compound; space group; theory; remark; result
trigonal Ti5Mo intermetallic; #164; r²SCAN+SOC; -; "unit cell volume (Z = 1) 99.49 Å³; volume per atom 16.58 Å³"
rhombohedral ordered W0.625Mo0.375; #155; r²SCAN; -; unit cell volume (hexagonal axes, 24 atoms) 385.0 Å³
tetragonal NbZrN2 (niobium zirconium nitride); #123; rev-vdW-DF2; -; unit cell volume (4 atoms) 45.38 Å³
tetragonal FePt9Cu2 intermetallic; #123; PBEsol; -; unit cell volume (12 atoms) 170.4 Å³
monoclinic lutetium scandate; #10; PBEsol; -; "unit cell volume 117.4 Å³; number of formula units Z 2"
tetragonal Ge2STe; #123; rVV10; -; "unit cell volume 100.5 Å³; number of formula units Z 1"
orthorhombic RuPd2Pt6 intermetallic; #71; PBEsol; doubtful: the cells may be in different spin or electronic states, so their differences needn't come from the stated change; "unit cell volume (Z = 2) 265.0 Å³; volume per atom 14.72 Å³"
hexagonal niobium phosphide; #194; PBEsol; -; "unit cell volume (4 atoms) 75.45 Å³; volume per atom 18.86 Å³"
orthorhombic Cu2ZnPbTe4 (copper zinc lead telluride); #39; MACE-MPA-0 (machine-learned potential); -; "unit cell volume 985.7 Å³; number of atoms in the cell 32"
monoclinic dysprosia; #12; r²SCAN; -; "unit cell volume (Z = 6) 411.0 Å³; volume per atom 13.70 Å³"
rock-salt rubidium iodide; -; r²SCAN; -; "unit cell volume (8 atoms) 405.2 Å³; volume per atom 50.66 Å³"
NiAs-type barium oxide; -; r²SCAN; -; unit cell volume (4 atoms) 82.10 Å³
tetragonal K2Na2SSe; #99; PBEsol; -; "unit cell volume 171.0 Å³; number of atoms in the cell 6; volume per atom 28.51 Å³"
cubic Mg4Rh7P6 (magnesium rhodium phosphide); #229; r²SCAN; -; "unit cell volume 483.5 Å³; number of formula units Z 2; volume per atom 14.22 Å³"
Cs2AgPtCl6; P4/mmm; r²SCAN+rVV10; -; "unit cell volume 533.4 Å³; number of atoms in the cell 20"
In3Bi; Fm-3m; PET-OMat-S (machine-learned potential); -; "unit cell volume (Z = 4) 468.0 Å³; volume per atom 29.25 Å³"
tetragonal Ga2BiSe (gallium bismuth selenide); #141; r²SCAN+rVV10; -; unit cell volume (Z = 4) 370.1 Å³
CuSi2P3; Imm2; PBE; -; unit cell volume (Z = 2) 218.6 Å³
TaSbO3; C2/m; r²SCAN+D4; -; "unit cell volume (20 atoms) 344.0 Å³; volume per atom 17.20 Å³"
tetragonal Au2Cu intermetallic; #129; PBEsol; -; "unit cell volume (6 atoms) 90.78 Å³; volume per atom 15.13 Å³"
monoclinic CdCu2GeTe2S2; #5; r²SCAN; -; "unit cell volume 381.6 Å³; number of atoms in the cell 16"
tetragonal VPdAu6 intermetallic; #123; r²SCAN; -; "unit cell volume 135.7 Å³; number of formula units Z 1"
PbSiO4; C2221; SevenNet-0 (machine-learned potential); -; unit cell volume (Z = 8) 892.8 Å³
Zr2(CN2)N2; Immm; r²SCAN; -; "unit cell volume 212.0 Å³; number of atoms in the cell 14"
ZrNbC2; P63/mmc; r²SCAN; -; "unit cell volume (8 atoms) 96.64 Å³; volume per atom 12.08 Å³"
Y2CuGa3; Fmmm; r²SCAN; -; "unit cell volume 951.8 Å³; number of formula units Z 8"
orthorhombic Cu3Se2S; #63; r²SCAN; -; unit cell volume (Z = 4) 444.2 Å³
B2 nickel monosilicide; #221; r²SCAN; -; unit cell volume (2 atoms) 21.94 Å³
tetragonal Sr4Ge3O10; #139; r²SCAN; -; unit cell volume (Z = 2) 401.2 Å³
monoclinic K2AsS3; #12; r²SCAN; -; "unit cell volume (24 atoms) 740.9 Å³; volume per atom 30.87 Å³"
cubic Mg2ScAu intermetallic; #216; vdW-DF3-opt1; -; "unit cell volume (16 atoms) 301.0 Å³; volume per atom 18.82 Å³"
hexagonal MgWN2 (magnesium tungsten nitride); #194; r²SCAN; -; "unit cell volume (8 atoms) 77.45 Å³; volume per atom 9.681 Å³"